First-principles data

LaPdBi (space group F-43m) was studied in HSE06, where its unit-cell volume equals 329.5 Å³ and its number of atoms in the cell equals 12. Ca2Cu3Ga (space group R-3m) was studied in SevenNet-l3i5 (machine-learned potential), where its unit-cell volume (hexagonal axes, 18 atoms) equals 327.6 Å³.